First-principles data

formula & space group & theory & result \\
\hline
BaSrNBr & R3m & PBEsol & cell volume V (hexagonal axes, Z = 3) 307.1 Å³; volume per atom 25.59 Å³ \\
AlPO$_{4}$ (aluminium phosphate) & No. 13 & HSE06 & unit cell volume 94.23 Å³; number of formula units Z 2 \\
SnI$_{2}$ (tin diiodide) & No. 62 & r2SCAN+rVV10 & unit cell volume (Z = 4) 463.7 Å³ \\
CuPtZr$_{4}$ & No. 97 & SevenNet-l3i5 (machine-learned potential) & unit cell volume (Z = 2) 238.9 Å³; volume per atom 19.91 Å³ \\